First-principles data

At the DFT-PBEsol level, MgAu3B in Amm2 shows an atomic volume of 16.2 Å^3/atom.

According to r²SCAN+rVV10, CuSb2F12 in P-1 has an elastic shear modulus of 16.4 GPa, an E of 41.4 GPa, a ν of 0.26, a ρ of 4.66 g/cm³, a B of 27.8 GPa and a universal elastic anisotropy (AU) of 0.97.

According to DFT-HSE06, YScPtPd in F-43m has a computed E_gap of 0.00 eV.

At the DFT-r2SCAN level, Y4Ni3Al in Pmm2 shows a plasma energy of 2.82 eV, a Fermi velocity vF (rms) of 3.26 ×10⁵ m/s, a ρ·λ of 21.8 ×10⁻¹⁶ Ω m², a smallest principal plasma frequency of 1.54 eV, a maximum plasma frequency of 3.61 eV and a ρ × λ (best axis) of 13.3 ×10⁻¹⁶ Ω m².